formula	space group	theory	result
cubic Ba2Pt	Fm-3m	r2SCAN	convex hull distance ΔE_hull 36 meV/atom; cohesive energy of the solid 3.94 eV/atom; Fermi-level density of states 0.57 per eV per atom; unrenormalised electronic heat capacity coefficient 4.02 mJ/(mol K²); D_calc 6.94 g/cm^3; heat of formation with spin-orbit effects included -0.647 eV/atom
Br2Cl	Cmcm	r2SCAN+rVV10	convex hull distance ΔE_hull 122 meV/atom; cohesive energy of the solid 1.40 eV/atom; Fermi-level density of states 0.36 per eV per atom; unrenormalised electronic heat capacity coefficient 2.52 mJ/(mol K²); D_calc 3.54 g/cm^3
tetragonal BaGaBi2	P4/mmm	r2SCAN+rVV10	convex hull distance ΔE_hull 182 meV/atom; cohesive energy of the solid 3.05 eV/atom; Fermi-level density of states 0.40 per eV per atom; unrenormalised electronic heat capacity coefficient 3.76 mJ/(mol K²); D_calc 8.32 g/cm^3; heat of formation with spin-orbit effects included -0.488 eV/atom
monoclinic Ta6CrRu3	P21/m	r2SCAN	convex hull distance ΔE_hull 27 meV/atom; cohesive energy of the solid 7.31 eV/atom; Fermi-level density of states 0.32 per eV per atom; unrenormalised electronic heat capacity coefficient 7.5 mJ/(mol K²); D_calc 15.08 g/cm^3; heat of formation with spin-orbit effects included -0.309 eV/atom
rhombohedral MgRh3Ge7	R-3c	r2SCAN	convex hull distance ΔE_hull 88 meV/atom; cohesive energy of the solid 4.39 eV/atom; Fermi-level density of states 0.22 per eV per atom; unrenormalised electronic heat capacity coefficient 5.7 mJ/(mol K²); D_calc 7.70 g/cm^3
orthorhombic Fe2RhPd2Pt	Pmc21	r2SCAN	convex hull distance ΔE_hull 15 meV/atom; cohesive energy of the solid 4.98 eV/atom; Fermi-level density of states 0.48 per eV per atom; unrenormalised electronic heat capacity coefficient 6.78 mJ/(mol K²); D_calc 12.15 g/cm^3; heat of formation with spin-orbit effects included -0.202 eV/atom
tetragonal ScZr2AlN	P4/mmm	r2SCAN	convex hull distance ΔE_hull 80 meV/atom; cohesive energy of the solid 5.81 eV/atom; Fermi-level density of states 0.63 per eV per atom; unrenormalised electronic heat capacity coefficient 7.40 mJ/(mol K²); D_calc 5.13 g/cm^3
BaGa2Al4	Cmmm	r2SCAN	convex hull distance ΔE_hull 58 meV/atom; cohesive energy of the solid 3.41 eV/atom; Fermi-level density of states 0.30 per eV per atom; unrenormalised electronic heat capacity coefficient 4.97 mJ/(mol K²); D_calc 4.34 g/cm^3
orthorhombic Cs2PbBi	Pbcm	r2SCAN+rVV10	convex hull distance ΔE_hull 0.0 meV/atom; cohesive energy of the solid 2.32 eV/atom; Fermi-level density of states 0.15 per eV per atom; unrenormalised electronic heat capacity coefficient 1.44 mJ/(mol K²); D_calc 6.29 g/cm^3; heat of formation with spin-orbit effects included -0.536 eV/atom
rhombohedral EuNpP2	R-3m	r2SCAN	convex hull distance ΔE_hull 0.0 meV/atom; cohesive energy of the solid 4.83 eV/atom; Fermi-level density of states 1.22 per eV per atom; unrenormalised electronic heat capacity coefficient 11.48 mJ/(mol K²); D_calc 7.57 g/cm^3; heat of formation with spin-orbit effects included -1.500 eV/atom
monoclinic HfZn2Ga5	C2/m	r2SCAN	convex hull distance ΔE_hull 72 meV/atom; cohesive energy of the solid 3.08 eV/atom; Fermi-level density of states 0.30 per eV per atom; unrenormalised electronic heat capacity coefficient 5.68 mJ/(mol K²); D_calc 8.17 g/cm^3; heat of formation with spin-orbit effects included -0.138 eV/atom
cubic AuRh2S4	Fd-3m	r2SCAN	convex hull distance ΔE_hull 70 meV/atom; cohesive energy of the solid 4.19 eV/atom; Fermi-level density of states 0.77 per eV per atom; unrenormalised electronic heat capacity coefficient 12.67 mJ/(mol K²); D_calc 6.98 g/cm^3; heat of formation with spin-orbit effects included -0.467 eV/atom